Simulation summary

- In2Zn2YLa [P-3m1], (11-20) face, 9.3 Å slab: vdW-DF3-opt2 (remark: doubtful: it includes the strain energy of another functional's geometry) surface energy γ 1.22 J/m2
- Cu4HfSi2 [P42/mnm], (211) face: r2SCAN meta-GGA surface energy γ 1.68 J/m2